At the r2SCAN+rVV10 level, non-crystalline tin gallium tungsten oxide (Sn₀.₆₂Ga₀.₂₆W₀.₁₂O₁.₉₉) (remark: a learned potential made the glass) shows a mean Born charge of Ga of 3.10 e, a mean Born charge of O of -2.03 e, a mean Born charge of Sn of 4.15 e and a mean Born charge of W of 5.69 e.

At the r²SCAN level, Mn₅GaSe₈ (F4̄3m, No. 216) shows a mean energy of the filled selenium 4p states measured from the Fermi level of -3.12 eV.